Calculated properties

r²SCAN gives Sc2Zn6Ge3 in P-62m an optical absorption per unit volume of a small spherical particle in water between 400 and 700 nm of 8.8 μm²/μm³ and an optical absorption per unit volume of a small spherical particle in water between 700 and 1350 nm of 2.3 μm²/μm³.